DFT results

Crystal, Symmetry, Theory, Mean distance from Cd to its 4 nearest neighbours [Å], Mean distance from Zn to its 4 nearest neighbours [Å]
ordered Zn0.75Cd0.25S0.5Se0.5, Cm, HSE06, 2.549, 2.431